Compound	Symmetry	System	Method	Result
BaZn2(PO4)2	P21/c	Dy on Ba's site, in the growth that favours it most	r2SCAN with HSE06 band edges	E_f(q = +1, E_F = E_VBM) -1.92 eV; E_f(q = -1, E_F = E_VBM) 8.93 eV
BaAs2O6	P63/mcm, No. 193	calculated at 600 K	DFT-r2SCAN	frequency ω at which the normalized cumulative κ_L reaches 50% 90 cm⁻¹; frequency ω at which the normalized cumulative κ_L reaches 90% 346 cm⁻¹